First-principles data

crystal	space group	system	theory	surface electron affinity χ [eV]
Nb2 S11 Tl4	P-1	(010) facet, terminated by S over Tl, S, S, S, Nb and S, from the bulk band edges	r2SCAN+rVV10	3.73
ZrRhBi	F-43m	(111) surface, ending in Zr over Rh, from the bulk band edges	r2SCAN	2.46
La2MgO4	I4/mmm	(103) surface, ending in half a plane of O over O and La, from the bulk band edges	r2SCAN	2.82
Ir1 O12 Sc6	R-3	(11-20) facet, terminated by Sc over O, from the bulk band edges	r2SCAN	3.82
O7 P2 V1	Fdd2	(100) facet, terminated by O over P, from the bulk band edges	r2SCAN+U	5.61
Br9 Rb3 Sb2	P-3m1	(10-11) facet, terminated by a half-occupied layer of Br over RbBr, from the bulk band edges	HSE06	3.45
Ag2 Cu2 O6 Te1	C2/m	(010) facet, terminated by AgCuO2 over TeO2, from the bulk band edges	HSE06	4.01
cubic RbCdF3	Pm-3m	(210) surface, ending in half a plane of RbF over CdF2, from the bulk band edges	HSE06	2.02